{"formula": "ScRhAu2", "sg": "I-4m2", "xc": "r²SCAN", "ε2^inter(0.5 eV)": 4.8, "ε2^inter(0.75 eV)": 12, "ε2^inter(1 eV)": 19, "ε2^inter(1.25 eV)": 25, "ε2^inter(1.5 eV)": 29, "ε2^inter(2 eV)": 26}
{"formula": "Dy2CuB8O16", "sg": "P21/c", "case": "at 600 K", "xc": "r²SCAN", "median speed of the phonons responsible for heat conduction along the hardest heat-flow direction [km/s]": 2.4, "median heat-carrier lifetime in the least thermally conductive direction [ps]": 2.8}